Calculated properties

crystal, space group, functional, net moment per formula unit [μB]
PtIn, P6/mmm, r²SCAN+rVV10, 0.00